Simulation summary

EAM (force field) gives orthorhombic NiCoFe<sub>2</sub> (Pmmm, no. 47) a unit cell volume (Z = 1) of 45.48 Å³. MACE-MPA-0 (machine-learned potential) predicts that monoclinic Co<sub>8</sub>GeSi<sub>7</sub> (Cm, no. 8) has a unit cell volume of 378.6 Å³ and a number of atoms in the cell of 32. r2SCAN+rVV10 predicts that monoclinic NbCu<sub>2</sub>CsSe<sub>2</sub>S<sub>2</sub> (Cc, no. 9) has a unit cell volume of 828.2 Å³, a number of formula units Z of 4 and a volume per atom of 25.88 Å³. r2SCAN gives defect chalcopyrite Al<sub>2</sub>HgSe<sub>4</sub> (I-4, no. 82) a unit cell volume of 365.1 Å³ and a number of atoms in the cell of 14.